Calculated properties

| Formula | Symmetry | System | observed | Functional | Result |
|---|---|---|---|---|---|
| CaCo<sub>2</sub>PdO<sub>6</sub> (calcium cobalt palladium oxide) | C2/m | temperature: 300 | - | r2SCAN meta-GGA | free path beyond which half of the heat is carried at 300 K by the Boltzmann equation in r2SCAN 42.3 nm |
| Se | Fd-3m | - | Se (P3121): cohesive energy = 223.4 kJ/mol (enthalpy of atomisation at 298 K); Se (gray (metallic), hexagonal, P3121): density = 4.81 g/cm³ (293 K) | DFT (PBE) | density 5.13 g/cm³; energy above competing phases 178 meV/atom; cohesive energy 2.45 eV/atom |
| K2AgVSe4 | Fddd | - | - | r²SCAN+rVV10 | density 2.72 g/cm³; energy above competing phases 166 meV/atom; cohesive energy 3.42 eV/atom |
| w-BN | - | biaxial ε<sub>∥</sub> = +1.6%, (11-20) plane | - | PBE+D2 | hole mass (harmonic mean over directions) 0.691 m_e |